First-principles data

ZnSiN2 [P-6m2] was studied in PBE+D3(BJ), where its unit cell volume equals 46.04 Å³, its number of atoms in the cell equals 4 and its volume per atom equals 11.51 Å³.
Within WC, tetragonal Rb2TiWN4 (rubidium titanium tungsten nitride) [I-4] is found to have a unit cell volume (16 atoms) of 293.4 Å³.